L12 Fe3Pt in Pm-3m, (111) surface, Fe3Pt-terminated, with Fe3Pt beneath by r2SCAN meta-GGA => scalar surface stress ½ Tr f (positive if tensile) 2.3 N/m
skutterudite Ru4Sb12Sr, (211) surface, Sb-terminated, with Sb and SrRu2 beneath and, on the other side, Sb-terminated, with Sb and Sb beneath by r2SCAN meta-GGA => average surface formation energy 1.08 J/m^2, average tensile surface stress (τ11 + τ22)/2 0.5 N/m
O8PbSr6 in Fm-3m by HSE06 hybrid DFT => computed lowest direct bandgap 3.06 eV, computed Eg^SOC 2.95 eV, computed direct band gap with SOC 3.06 eV
AgSe4Sn3 in Cmmm by r²SCAN+rVV10 => single-crystal elastic constant C44 16.3 GPa, single-crystal elastic constant C55 39.4 GPa, single-crystal elastic constant C66 15.1 GPa